Computed values

SrNi4Sb2 in R-3m by r2SCAN meta-GGA => ε_2^inter(0.5 eV) 41, ε_2^inter(0.75 eV) 34, ε_2^inter(1 eV) 35, ε_2^inter(1.25 eV) 22, ε_2^inter(1.5 eV) 19, ε_2^inter(2 eV) 11
HfZrCo4B4 in P4/mmm by r2SCAN meta-GGA => ε_2^inter(3 eV) 9.2, ε_2^inter(5 eV) 9.9